Computed values

Within PBEsol, orthorhombic TaMnNi5Rh (Pmmm) is found to have a unit-cell volume of 94.59 Å³ and a number of atoms in the cell of 8.

Within r²SCAN+rVV10, triclinic C30H30N2O16Y2 (P-1) is found to have a volume of the unit cell of 777.6 Å³ and a number of atoms in the cell of 80.

monoclinic Sr2Pd6Ga (C2/m) was studied in HISS, where its unit-cell volume equals 347.6 Å³, its number of formula units Z equals 2 and its volume per atom equals 19.31 Å³.

tetragonal ordered CaTe0.75S0.25 (P-4m2) was studied in r²SCAN+rVV10, where its unit cell volume equals 291.3 Å³ and its number of atoms in the cell equals 8.

CoReO4 (C2/m) was studied in HSE06, where its unit cell volume (24 atoms) equals 254.6 Å³ and its volume per atom equals 10.61 Å³.

orthorhombic Ti2RuSi (Cmcm) was studied in r²SCAN, where its unit cell volume equals 235.5 Å³ and its number of atoms in the cell equals 16.

Y3NiAg2 (P4/mmm) was studied in MACE-MPA-0 (machine-learned potential), where its unit cell volume (6 atoms) equals 136.6 Å³.

spinel CdIn2O4 (Fd-3m) was studied in PBE, where its unit cell volume equals 812.6 Å³, its number of formula units Z equals 8 and its volume per atom equals 14.51 Å³.

cubic LiHfPtTl (F-43m) was studied in PET-OMAD-S (machine-learned potential), where its unit cell volume equals 272.7 Å³ and its number of formula units Z equals 4.

Within HISS, monoclinic CaZn2P (Cm) is found to have a conventional cell volume (8 atoms) of 165.1 Å³.

Within MACE-MPA-0 (machine-learned potential), tetragonal PtCu3 (I4/mmm) is found to have a unit-cell volume of 103.8 Å³ and a number of atoms in the cell of 8.

Within r²SCAN, BaLaCu4O8 (I-4) is found to have a unit cell volume of 352.5 Å³ and a number of atoms in the cell of 28.

MnAl2Br2Cl6 (C2/m) was studied in r²SCAN+U+rVV10, where its volume of the conventional unit cell equals 607.2 Å³, its number of atoms in the cell equals 22 and its volume per atom equals 27.60 Å³.

B2 CoFe (Pm-3m) was studied in r²SCAN, where its cell volume (2 atoms) equals 22.82 Å³.

Within PBEsol, orthorhombic NaSi2N3 (Cmc21) is found to have a cell volume (Z = 4) of 254.3 Å³ and a volume per atom of 10.60 Å³.

Within EAM (force field), monoclinic Pt2NiCo3 (C2/m) is found to have a unit-cell volume of 145.5 Å³ and a number of atoms in the cell of 12.

Within PET-OMat-S (machine-learned potential), cubic ReSTe (F-43m) is found to have a cell volume V of 1045 Å³ and a number of formula units Z of 16.

Within r²SCAN, tetragonal CrRh2O6 (P42/mnm) is found to have a volume of the conventional unit cell (Z = 2) of 181.3 Å³.

Within r²SCAN+U, trigonal BaFePuO6 (P-31c) is found to have a cell volume V (18 atoms) of 287.6 Å³.

Within PET-OMAD-S (machine-learned potential), monoclinic ordered Cd0.75Zn0.25S0.5Se0.5 (Cm) is found to have a unit cell volume (16 atoms) of 399.0 Å³.

Within LAK, Li4SrP2 (R-3m) is found to have a unit cell volume (hexagonal axes) of 375.3 Å³ and a number of formula units Z of 3.

MoPdP8 (P-31c) was studied in r²SCAN, where its unit cell volume equals 309.2 Å³ and its number of formula units Z equals 2.

NaSn5 (Pmmm) was studied in r²SCAN, where its unit cell volume equals 161.0 Å³, its number of atoms in the cell equals 6 and its volume per atom equals 26.84 Å³.

B4PN3 (Pm-3m) was studied in PBE, where its unit cell volume (Z = 1) equals 55.95 Å³.